Calculated properties

rhombohedral Bi (0001) on a L10 NbIr (100) substrate was studied in r2SCAN+rVV10, where its work of separation equals 2.45 J m-2, its minimum interfacial distance equals 2.79 Å and its work function of Bi minus that of NbIr equals -0.424 eV.
Within r²SCAN, TlPdF4 (C2/c) is found to have an E_above_hull of 27 meV atom⁻¹, a crystal binding energy relative to isolated atoms of 3.31 eV/atom, a density ρ of 6.85 g/cm³ and an E_form (SOC) of -1.668 eV/atom.
The (0001) facet of SmCrGe3 (P63/mmc) (outermost layer Cr, subsurface SmGe3) was studied in r²SCAN, where its work function equals 3.87 eV.
Mg2TaVO6 (R3) was studied in r2SCAN+U, where its one-dimensional r.m.s. amplitude of vibration of magnesium atoms at 0 K equals 0.050 Å, its one-dimensional r.m.s. amplitude of vibration of tantalum atoms at 0 K equals 0.027 Å, its one-dimensional r.m.s. amplitude of vibration of vanadium atoms at 0 K equals 0.037 Å and its one-dimensional r.m.s. amplitude of vibration of oxygen atoms at 0 K equals 0.053 Å.
Within r2SCAN+U and HSE06, Ga2Cr4O9 (P-3c1) is found to have a static relative permittivity of 11.3.
spinel nickel germanate was studied in PBEsol+DMFT, where its highest long-lived on-site d-electron moment in the paramagnetic (PM) phase equals 1.874 μB and its largest unscreened (instantaneous) d-shell local moment equals 1.907 μB.
silicon tetrachloride (I-43m) was studied in rVV10, where its cell volume per atom equals 31.7 Å³/atom.
Within HSE, the Va_{F} defect in β-aluminum fluoride (on the 8g position, fractional coordinates 0.22, 0.73, 0.25) is found to have a transition level ε(0/+) measured from the VBM of 7.30 eV, a transition level ε(0/+) measured down from the CBM of 2.95 eV, a transition level ε(-/0) measured from the VBM of 7.73 eV and a transition level ε(-/0) measured down from the CBM of 2.52 eV.
ordered Na0.5Li0.5VS2 (P-3m1) (at the lattice parameters of NaLiTa2S4) was studied in PET-OMAD-S (machine-learned potential), where its elastic constant C44 equals 30.22 GPa, its Poisson's ratio (Hill) equals 0.196, its aggregate compressional wave velocity V_P equals 5.844 km/s, its polycrystalline transverse sound velocity equals 3.592 km/s and its elastic Debye temperature θ_D equals 465.2 K.
K2VBr4F2 (I4/mmm) was studied in r2SCAN+U+rVV10, where its antiferromagnetic ordering temperature equals 2.0 K, its magnetic transition temperature (MFA) equals 4.7 K, its T_CW equals -4.9 K, its spin-wave bandwidth equals 2.5 meV and its fastest spin-wave speed equals 2.0 km/s.
Within r²SCAN, RbLiHgF6 (P312) is found to have an E_above_hull of 35 meV atom⁻¹, a crystal binding energy relative to isolated atoms of 2.87 eV/atom, a density ρ of 4.32 g/cm³ and an E_form (SOC) of -1.984 eV/atom.
MgZn2-type NdOs2 was studied in r²SCAN, where its L* equals 83, its CIELAB red-green coordinate a* equals 2, its colour coordinate b* equals 3 and its chroma C* equals 3.
Within r²SCAN, PrOs2Si2 (I4/mmm) is found to have a reflectance at 450 nm of 37 %, a reflectance at 550 nm of 38 %, a reflectance at 633 nm of 40 % and a reflectance at 650 nm of 41 %.
Within HSE, YMoO3 (Pnma) (ε = +2.4% along [001], all other strain components zero) (remark: not the ground state) is found to have a largest local spin magnetic moment μ_spin of 1.957 μB, an E_strain of 5.851 meV atom⁻¹ and a tension-positive uniaxial stress of 6.297 GPa.
RbTlCdCl6 (P312) was studied in r2SCAN+rVV10, where its E_above_hull equals 16 meV atom⁻¹, its crystal binding energy relative to isolated atoms equals 2.80 eV/atom, its density ρ equals 3.64 g/cm³ and its E_form (SOC) equals -1.413 eV/atom.
Within r2SCAN+rVV10, amorphous silicon zirconium aluminum calcium oxynitride (Si0.67Zr0.17Al0.09Ca0.07O1.191N0.463) (remark: a learned potential made the glass; this method failed its lab check; its conductivities tend to be low) is found to have a thermal conductivity (Allen-Feldman, 100 K) of 0.414 W m⁻¹ K⁻¹, a thermal conductivity (Allen-Feldman, 150 K) of 0.595 W m⁻¹ K⁻¹, a thermal conductivity (Allen-Feldman, 200 K) of 0.726 W m⁻¹ K⁻¹, a thermal conductivity (Allen-Feldman, 250 K) of 0.822 W m⁻¹ K⁻¹, a thermal conductivity (Allen-Feldman, 400 K) of 0.993 W m⁻¹ K⁻¹ and a thermal conductivity (Allen-Feldman, 500 K) of 1.05 W m⁻¹ K⁻¹.
Within HSE, the Co_{Ti} defect in amorphous O-Ti (33.3 at.% Ti, balance O) (mean across sites) (remark: this method missed its lab check; a learned potential made the glass) is found to have a vertical trap level above the valence band edge for q = -1 → 0 of 0.39 eV and a vertical transition level (-1 → 0), depth below the conduction band minimum of 3.84 eV.
Within r²SCAN, CaB4S7 (Pmn21) is found to have a max. phonon frequency of 785 cm-1, a first moment of the normalized phonon density of states of 389 cm-1, a Θ_D from the first moment of the phonon DOS of 746 K, a widest phononic band gap of 97 cm-1, a zero-point vibrational energy of 72.4 meV atom⁻¹ and a gravimetric heat capacity at constant volume (298 K) of 0.712 J g⁻¹ K⁻¹.
Within r2SCAN+U+rVV10, CaMnInCl5 (C2/c) is found to have an E_above_hull of 63 meV atom⁻¹ and a density ρ of 2.77 g/cm³.
Sr3VO6 (P-1) was studied in r²SCAN, where its magnetization M equals 0.05 μB per atom.
CB electrons in antimony trisulfide (C2/m) was studied in HSE06 + SOC, where its 300 K Seebeck coefficient when doped to 1e+18 carriers per cubic centimeter equals -366 μV/K, its 300 K Seebeck coefficient when doped to 1e+19 carriers per cubic centimeter equals -194 μV/K, its 300 K Seebeck coefficient when doped to 1e+20 carriers per cubic centimeter equals -96 μV/K and its 300 K Seebeck coefficient when doped to 1e+21 carriers per cubic centimeter equals -22 μV/K.
Ba2MgAsP (Cmc21) was studied in r2SCAN+rVV10, where its B/G equals 1.70, its compressional wave velocity equals 4.08 km/s, its transverse speed of sound equals 2.34 km/s, its average speed of sound equals 2.60 km/s, its θ_D equals 246 K and its minimum lattice thermal conductivity κ_min equals 0.49 W m⁻¹ K⁻¹.
tetragonal CaMoO4 (001) deposited on trigonal BaSb2O6 (10-12) was studied in r2SCAN+rVV10 with HSE06 band edges, where its VBO (CaMoO4 relative to BaSb2O6) equals -0.339 eV and its CBO (CaMoO4 relative to BaSb2O6) equals -0.384 eV.
Within r²SCAN, ScZr2Ir4Zn (R-3m) is found to have a magnetization M of 0.11 μB per atom.
A random substitutional alloy of Lu2Ti1.8Sn0.2O7 (Fd-3m) was studied in r²SCAN (remark: The cell didn't keep the structure that is given, since the atoms of one kind of site moved 0.20 Å together, so its values are those of a distorted form), where its heat of formation equals -3.52 eV/atom.
CB electrons in CaAl2Sb2O7 (R32) was studied in r2SCAN + SOC, where its maximum power factor divided by relaxation time at 300 K equals 15 ×10¹⁰ W/(m K² s), its maximum power factor divided by relaxation time at 600 K equals 29 ×10¹⁰ W/(m K² s) and its maximum power factor divided by relaxation time at 900 K equals 42 ×10¹⁰ W/(m K² s).
Within r2SCAN shifted to the HSE06 gap, Li2PaNpN4 (I-4m2) is found to have a calculated energy difference ΔE (absorption onset minus band gap) of 0.02 eV, a lowest photon energy with direct absorption coefficient α_dir ≥ 10 μm⁻¹ of 3.07 eV, an absorption coefficient at 589 nm from direct transitions of 0.00 per μm and a limiting efficiency of a 0.5-micrometre-thick solar cell based on the direct absorption spectrum of 19.2 %.
Ca3Ag4Al4 (I-43m) was studied in r²SCAN, where its unscreened Drude ħω_p equals 2.93 eV, its lowest-energy plasmon equals 10.97 eV, its quasi-static Q_LSPR (−ε_1/ε_2) at 633 nm equals 0.25, its solar absorptance of an opaque sample equals 39 %, its daylight transmission at 10 nm thickness equals 22 % and its mean ε2 over 800–2500 nm (interband only, no Drude term) equals 33.
Within HSE, As on S's site in zinc-blende ZnS (F-43m) is found to have a zero-phonon transition energy for electron capture by the q = 0 defect of 2.24 eV, a relaxation energy for electron capture in charge state 0 of 0.51 eV, an average vibrational quantum for electron capture by a centre of charge 0 of 29 meV, a lower-bound Huang-Rhys factor for capture of an electron by the defect with charge 0 of 17.4, a classical barrier for electron capture by multiphonon emission at a center of charge 0 of 1.47 eV and a luminescence peak if a centre of charge 0 captures an electron radiatively of 1.73 eV.
The Va_{O} defect in BaHI3O9 (P21/c) (4e site (0.23, 0.63, 0.49)) was studied in r2SCAN with HSE06 band edges (remark: further charges may be stable), where its zero-phonon transition energy for electron capture by the q = +1 defect equals 3.07 eV, its relaxation energy for electron capture in charge state +1 equals 0.85 eV, its average vibrational quantum for electron capture by a centre of charge +1 equals 57 meV, its lower-bound Huang-Rhys factor for capture of an electron by the defect with charge +1 equals 15.0, its classical barrier for electron capture by multiphonon emission at a center of charge +1 equals 1.44 eV and its luminescence peak if a centre of charge +1 captures an electron radiatively equals 2.21 eV.
YMn7O12 (Im-3) was studied in r²SCAN, where its magnetization M equals 1.40 μB per atom.
Sr on Hf's site next to interstitial F in monoclinic HfO2 (P21/c) was studied in r²SCAN (remark: Sr_Hf–F_i(0) can rearrange into a lower defect; the host may rearrange around Sr_Hf–F_i(0); Sr_Hf–F_i can rearrange into a lower defect; the host may rearrange around Sr_Hf(0); the host may rearrange around F_i(0); F_i can rearrange into a lower defect), where its pairing energy ((Sr_{Hf}–F_{i})^{0} from Sr_{Hf}^{0} + F_{i}^{0}, isolated defects minus complex) equals 1.85 eV.